Computed values

rev-vdW-DF2 gives I1 In1 P1 Sc1 in P-6m2 a cell volume of 247.2 Å³, a number of atoms in the cell of 8 and a volume per atom of 30.90 Å³. BEEF-vdW gives InAl2BP4 in Amm2 a conventional cell volume of 316.9 Å³, a number of formula units Z of 2 and a volume per atom of 19.81 Å³. DFT-HSE06 gives Cl4 Pd1 Sr1 in I4/mcm a unit-cell volume of 619.6 Å³ and a number of atoms in the cell of 24. DFT-r2SCAN gives cementite-type Pd3Si a unit cell volume (Z = 4) of 232.2 Å³. MACE-MPA-0 (machine-learned potential) gives Ba2Cu3O5 in Cmmm a conventional cell volume of 310.7 Å³ and a number of formula units Z of 2. DFT-r2SCAN predicts that H4 Mg1 Nb1 in P4/mmm has a cell volume (6 atoms) of 48.42 Å³. DFT-PBEsol gives ordered In0.75Al0.25P in I-42m a volume of the unit cell of 384.2 Å³ and a number of atoms in the cell of 16. DFT-r2SCAN predicts that Sn5SSe4 in C2/m has a unit cell volume of 533.8 Å³, a number of formula units Z of 2 and a volume per atom of 26.69 Å³. DFT-PBEsol predicts that In1 S3 Sc6 Tl2 in C2/m has a unit-cell volume of 487.6 Å³ and a number of formula units Z of 2. r2SCAN+rVV10 gives Br8 Cd1 Li3 Tl3 in R-3m a unit cell volume (hexagonal axes) of 1279 Å³ and a number of atoms in the cell of 45. DFT-r2SCAN gives CaO (calcia) in P63/mmc a cell volume of 55.52 Å³, a number of formula units Z of 2 and a volume per atom of 13.88 Å³. r2SCAN+rVV10 predicts that Y2NiZn in Amm2 has a volume of the conventional unit cell (Z = 2) of 171.8 Å³.